Calculated properties

At the r2SCAN meta-GGA level, Ca2Au3Al4Si2 [Cmmm] shows an energy above hull (E_hull) of 0.0 meV per atom, an E_coh of 4.09 eV/atom, a Fermi-level density of states of 0.34 per eV per atom, a bare Sommerfeld coefficient of 8.7 mJ/(mol K²), a mass density of 6.45 g/cc and a heat of formation with spin-orbit effects included of -0.651 eV/atom.

At the r2SCAN meta-GGA level, Ba8IrPt2In [P2/m] shows an energy above hull (E_hull) of 68 meV per atom, an E_coh of 3.57 eV/atom, a Fermi-level density of states of 0.58 per eV per atom, a bare Sommerfeld coefficient of 16.4 mJ/(mol K²), a mass density of 5.36 g/cc and a heat of formation with spin-orbit effects included of -0.434 eV/atom.

At the r2SCAN meta-GGA level, TaNi2B2 [Cmc21] shows an energy above hull (E_hull) of 35 meV per atom, an E_coh of 6.47 eV/atom, a Fermi-level density of states of 0.48 per eV per atom, a bare Sommerfeld coefficient of 5.65 mJ/(mol K²), a mass density of 11.01 g/cc and a heat of formation with spin-orbit effects included of -0.536 eV/atom.

According to r2SCAN meta-GGA, HfTaNi6 [P-6m2] has an energy above hull (E_hull) of 14 meV per atom, an E_coh of 5.69 eV/atom, a Fermi-level density of states of 0.40 per eV per atom, a bare Sommerfeld coefficient of 7.44 mJ/(mol K²), a mass density of 12.05 g/cc and a heat of formation with spin-orbit effects included of -0.412 eV/atom.

According to r2SCAN meta-GGA, Mg3Pd2Ag3 [P-62m] has an energy above hull (E_hull) of 69 meV per atom, an E_coh of 3.10 eV/atom, a Fermi-level density of states of 0.32 per eV per atom, a bare Sommerfeld coefficient of 6.00 mJ/(mol K²) and a mass density of 7.37 g/cc.

According to r2SCAN meta-GGA, SrCaPdCu [Amm2] has an energy above hull (E_hull) of 30 meV per atom, an E_coh of 3.34 eV/atom, a Fermi-level density of states of 0.43 per eV per atom, a bare Sommerfeld coefficient of 4.04 mJ/(mol K²) and a mass density of 4.83 g/cc.

According to r2SCAN+rVV10, Sr4Pt2Bi5 [P2/m] has an energy above hull (E_hull) of 55 meV per atom, an E_coh of 3.79 eV/atom, a Fermi-level density of states of 0.39 per eV per atom, a bare Sommerfeld coefficient of 10.2 mJ/(mol K²), a mass density of 8.70 g/cc and a heat of formation with spin-orbit effects included of -0.791 eV/atom.

At the r2SCAN meta-GGA level, MnPd7Bi2As2 [I4/mmm] shows an energy above hull (E_hull) of 53 meV per atom, an E_coh of 3.85 eV/atom, a Fermi-level density of states of 0.40 per eV per atom, a bare Sommerfeld coefficient of 11.3 mJ/(mol K²), a mass density of 9.71 g/cc and a heat of formation with spin-orbit effects included of -0.316 eV/atom.

According to r2SCAN meta-GGA, Ca8Pd5Pt [I-4] has an energy above hull (E_hull) of 59 meV per atom, an E_coh of 3.69 eV/atom, a Fermi-level density of states of 0.31 per eV per atom, a bare Sommerfeld coefficient of 10.4 mJ/(mol K²), a mass density of 5.09 g/cc and a heat of formation with spin-orbit effects included of -0.613 eV/atom.

When YCo3B2 (P6/mmm) is measured, the Sommerfeld coefficient is 13.92 mJ/(mol K²) (specific heat). According to r2SCAN meta-GGA, YCo3B2 [P6/mmm] has an energy above hull (E_hull) of 34 meV per atom, an E_coh of 5.52 eV/atom, a Fermi-level density of states of 0.32 per eV per atom, a bare Sommerfeld coefficient of 4.56 mJ/(mol K²) and a mass density of 7.40 g/cc.

At the r2SCAN meta-GGA level, MgPd4PtSb [P4/mmm] shows an energy above hull (E_hull) of 12 meV per atom, an E_coh of 4.28 eV/atom, a Fermi-level density of states of 0.27 per eV per atom, a bare Sommerfeld coefficient of 4.55 mJ/(mol K²), a mass density of 10.79 g/cc and a heat of formation with spin-orbit effects included of -0.507 eV/atom.

According to r2SCAN meta-GGA, Hf2N (dihafnium nitride) [R-3m] has an energy above hull (E_hull) of 99 meV per atom, an E_coh of 7.10 eV/atom, a Fermi-level density of states of 0.44 per eV per atom, a bare Sommerfeld coefficient of 3.15 mJ/(mol K²), a mass density of 13.26 g/cc and a heat of formation with spin-orbit effects included of -1.264 eV/atom.